Ge(SeO3)2 (P21/c), Ge vacancy | r²SCAN with HSE06 band edges | (+/0) level relative to the valence band maximum 1.39 eV | (+/0) level's depth below the conduction band minimum 4.44 eV | (0/2-) level relative to the valence band maximum 2.47 eV | (0/2-) level's depth below the conduction band minimum 3.36 eV | (3-/4-) level relative to the valence band maximum 3.81 eV | (3-/4-) level's depth below the conduction band minimum 2.02 eV
diamond (C), tin–vacancy pair | r2SCAN | (2+/+) level relative to the valence band maximum -0.25 eV | (+/0) level relative to the valence band maximum 0.44 eV | (0/-) level relative to the valence band maximum 1.86 eV | (-/2-) level relative to the valence band maximum 2.71 eV
W2SeS3 (Pm), substitutional nitrogen impurity at the sulfur site, site 1b at 0.33 0.5 0.24 | r²SCAN+rVV10 with HSE06 band edges | (0/-) level relative to the valence band maximum 0.09 eV | (0/-) level's depth below the conduction band minimum 1.44 eV
C6H7N3O3 (P212121), hydrogen vacancy, site 4a at 0.05 0.38 0.37 | r²SCAN+rVV10 with HSE06 band edges | (+/0) level relative to the valence band maximum 1.46 eV | (+/0) level's depth below the conduction band minimum 3.75 eV | (0/-) level relative to the valence band maximum 3.00 eV | (0/-) level's depth below the conduction band minimum 2.22 eV
CaInF5 (C2/c), interstitial H | DD-RSH-CAM | (+/-) level relative to the valence band maximum 8.75 eV | (+/-) level's depth below the conduction band minimum 2.96 eV
Ba4SeS3 (Cmmm), interstitial H | DD-RSH-CAM | (+/-) level relative to the valence band maximum 2.57 eV | (+/-) level's depth below the conduction band minimum 1.14 eV
hexagonal Ga2S3 (P61), substitutional fluorine impurity at the sulfur site, site 6a at 0.01 0.67 0.71 | DD-RSH-CAM | (+/-) level relative to the valence band maximum 2.37 eV | (+/-) level's depth below the conduction band minimum 1.14 eV
Zr3Sn2Se8 (C2/m), zirconium vacancy, site 2a at 0 0 0 | r²SCAN+rVV10 with HSE06 band edges (remark: further charges may be stable) | (+/0) level relative to the valence band maximum 0.01 eV | (+/0) level's depth below the conduction band minimum 0.89 eV | (0/2-) level relative to the valence band maximum 0.07 eV | (0/2-) level's depth below the conduction band minimum 0.82 eV | (2-/4-) level relative to the valence band maximum 0.07 eV | (2-/4-) level's depth below the conduction band minimum 0.82 eV